First-principles data

* In3Ga3P5As (P3m1): PET-OMat-S (machine-learned potential) G_Hill 35.38 GPa, modulus of elasticity (Hill average) 89.24 GPa, elastic stiffness c11 112.7 GPa, elastic stiffness c12 37.35 GPa, elastic stiffness c13 32.35 GPa, elastic stiffness c33 132.2 GPa
* olivine Mn2GeO4: r²SCAN+U Neel temperature 44 K, mean-field estimate of the ordering temperature 73 K, Curie-Weiss temperature θ_CW -109 K; vs measured: Néel temperature = 47 K (olivine, highest of three magnetic transitions), Curie-Weiss temperature = -162 K (orthorhombic)
* CaBeB2O5 (P21/c, No. 14): DFT-r2SCAN modulus of the beryllium nuclear quadrupole coupling e²Qq/h 0.235 MHz, highest-frequency Be NQR line 0.129 MHz
* CuMnCl3 (copper manganese chloride) (Pnma, No. 62): r²SCAN+U+rVV10 atomic volume 21.2 Å^3/atom
* Y3CuSnSe7 (yttrium copper tin selenide) (P63, No. 173): MACE-MPA-0 (machine-learned potential) formation energy from the elements -1.27 eV per atom
* ScAg4 (I4/m): DFT-HSE06 (remark: doubtful: it includes the strain energy of another functional's geometry) formation energy from the elements -0.19 eV per atom
* La-Tl-Sn compound LaTl2Sn (P4/mmm, No. 123): DFT-r2SCAN formation energy from the elements -0.49 eV per atom
* Mg7Al22O40 (magnesium aluminum oxide) (Cm, No. 8): DFT-r2SCAN electron effective mass along [100] 0.41 m₀, effective mass of electrons along the crystallographic b axis 0.42 m₀, electron effective mass perpendicular to the ab plane 8.2 m₀
* ordered PbSe0.5S0.5 (P-4m2, No. 115): DFT-PBEsol atomic volume 36.8 Å^3/atom
* Y-Zr-Rh compound Y5ZrRh6 (Immm, No. 71): DFT-r2SCAN volume-specific absorption cross-section σ_abs/V of a small sphere in H₂O (400–700 nm) 21 μm²/μm³, volume-specific absorption cross-section σ_abs/V of a small sphere in H₂O (700–1350 nm) 6.4 μm²/μm³
* Cs2PtC2 (10-10)/ferroelectric orthorhombic ZrO2 (210) interface: r²SCAN+rVV10 with HSE06 band edges VBM of Cs2PtC2 relative to ZrO2 2.83 eV, CBM of Cs2PtC2 relative to ZrO2 -1.16 eV
* C11H11CdNO5 (P-1, No. 2): r²SCAN+rVV10 N 2p electron count per atom (filled states) 2.9, barycentre of the filled part of the N 2p band referenced to the valence band edge E_v -3.98 eV, H 1s electron count per atom (filled states) 0.7, barycentre of the filled part of the H 1s band referenced to the valence band edge E_v -4.93 eV, Cd 4d electron count per atom (filled states) 10, barycentre of the filled part of the Cd 4d band referenced to the valence band edge E_v -6.04 eV
* Ba2TlTaO6 (barium thallium tantalum oxide) (Fm-3m, No. 225): DFT-r2SCAN atomic volume 15.0 Å^3/atom
* TaN (10-10) (P-6m2)/ZnSe (110) interface: r²SCAN+rVV10 with HSE06 band edges (remark: this method failed a lab check: a barrier's change between two metals on one substrate) electron barrier height 1.83 eV, hole barrier height 0.52 eV
* ZnSe (R3m), neutral Zn vacancy (site 2 of 4), 32-atom cell, Se-rich: DFT-PBEsol formation enthalpy 1.80 eV
* Zr2Te (zirconium telluride) (Pnma, No. 62): DFT-r2SCAN nearest-neighbour bond length d(Zr–Te) 2.86 angstrom
* Fe-Rh-Zn compound FeRh14Zn (Amm2, No. 38): DFT-r2SCAN Fermi-level density of states 1.18 per eV per atom
* 2H-BaNiO3: GW (G0W0 from r²SCAN) computed minimum direct energy gap 2.97 eV, quasiparticle weight at the valence band maximum 0.69, CBM quasiparticle weight Z 0.70, computed band-gap energy (incl. SOC) 2.87 eV, computed SOC-corrected minimum direct gap 2.94 eV
* Sr2GeP2 (P21/c, No. 14): r²SCAN+rVV10 formation energy from the elements -1.03 eV per atom
* ordered AlP0.5As0.5 (Pmn21, No. 31): PBEsol+D3(BJ) direction-averaged hole mass m_h (harmonic mean) 0.366 m₀
* zincblende MgSe, fluorine at the selenium position (F_Se), in the growth that favours it most: r²SCAN+rVV10 with HSE06 band edges ΔE_f(q = +1) with the Fermi energy at the VBM -0.82 eV
* zincblende Si0.5Ge0.5, phosphorus–antimony complex (P_Ge–Sb_Si), an ordered alloy: DFT-HSE06 total spin moment for q = +1 1 μB, total spin moment for q = 0 0 μB
* Pd-Ir compound Pd3Ir (P63/mmc, No. 194): PET-OMat-S (machine-learned potential) G_Hill 58.78 GPa, modulus of elasticity (Hill average) 160.8 GPa, elastic stiffness c11 306.4 GPa, elastic stiffness c12 162.2 GPa, elastic stiffness c13 139.9 GPa, elastic stiffness c33 324.9 GPa
* ZnAl2Se4 (I-4), at 300 K: DFT-r2SCAN phonon frequency at which cumulative κ_lat reaches 50% of the total 44 cm^-1, phonon frequency at which cumulative κ_lat reaches 90% of the total 79 cm^-1